First-principles data

With rVV10, we obtain for an atomically thin sheet of Ca<sub>2</sub>HgI<sub>4</sub> (calcium mercury iodide) [R-3m, rhombohedral] (1 layer) a cleaving energy of 0.2 J m⁻². Calculations on an atomically thin sheet of Li<sub>2</sub>PtBr<sub>6</sub> (lithium platinum bromide) [P-31m, trigonal] (3 layers) with r²SCAN+D3(BJ) yield a cleaving energy of 0.2 J m⁻².